At the r2SCAN level, orthorhombic Sr3V2H2O5 in Immm shows a unit cell volume (24 atoms) of 294.5 Å³.
According to PBEsol, tetragonal Pd-Fe-Ni compound Pd4FeNi4 in I4/mmm has a cell volume V of 224.4 Å³ and a number of formula units Z of 2.
According to GFN1-xTB (tight binding), Al4GaP4As in Imm2 has a unit-cell volume of 432.7 Å³ and a number of atoms in the cell of 20.
At the rev-vdW-DF2 level, tetragonal nickel selenide in P4/nmm shows a conventional cell volume of 69.19 Å³, a number of atoms in the cell of 4 and a volume per atom of 17.30 Å³.
At the PET-OMat-S (machine-learned potential) level, rhombohedral Mo-Cr-Ga compound Mo3Cr3Ga2 in R32 shows a unit cell volume (hexagonal axes, 24 atoms) of 329.9 Å³.
According to r2SCAN, orthorhombic Np-Pt compound NpPt in Cmcm has a conventional cell volume (8 atoms) of 186.2 Å³ and a volume per atom of 23.28 Å³.
At the r2SCAN+rVV10 level, orthorhombic C3H7NO2 in P212121 shows a volume of the conventional unit cell (52 atoms) of 417.6 Å³.
According to SevenNet-0 (machine-learned potential), tetragonal sodium bismuth titanate in I-42m has a conventional cell volume of 233.5 Å³ and a number of formula units Z of 2.
At the LDA level, CsRb2Ir3S6 in Cm shows a cell volume V (24 atoms) of 490.4 Å³ and a volume per atom of 20.43 Å³.
At the r2SCAN level, tetragonal Ag2CdSiTe4 in I-4 shows a unit-cell volume of 505.9 Å³ and a number of formula units Z of 2.
At the r2SCAN level, cubic Cr-Os compound Cr2Os in Fd-3m shows a unit-cell volume of 289.0 Å³, a number of atoms in the cell of 24 and a volume per atom of 12.04 Å³.
At the PBEsol level, tetragonal ordered Sn0.5Ge0.5S2 in P-421m shows a unit cell volume of 256.8 Å³ and a number of atoms in the cell of 12.
According to r2SCAN, rhombohedral Zr-Cr compound Zr4Cr in R-3m has a unit-cell volume (hexagonal axes) of 308.5 Å³, a number of atoms in the cell of 15 and a volume per atom of 20.57 Å³.
According to r2SCAN+D3(BJ), trigonal InSbSSe2 in P3m1 has a cell volume (Z = 1) of 126.6 Å³.
According to PBEsol, cubic Ta-Cu compound TaCu3 in Fm-3m has a unit cell volume of 206.0 Å³ and a number of formula units Z of 4.
At the PBE0 level, tetragonal LiBiZrF8 (lithium bismuth zirconium fluoride) in I-4 shows a unit cell volume of 295.2 Å³, a number of atoms in the cell of 22 and a volume per atom of 13.42 Å³.